| Formula | Symmetry | Functional | Unit cell volume [Å³] | Number of atoms in the cell |
|---|---|---|---|---|
| NiAs-type AlAs | P63/mmc | PET-OMat-S (machine-learned potential) | 74.85 | 4 |
| orthorhombic ordered In₀.₅Sc₀.₅N | Pna2₁, No. 33 | PBEsol | 235.2 | 16 |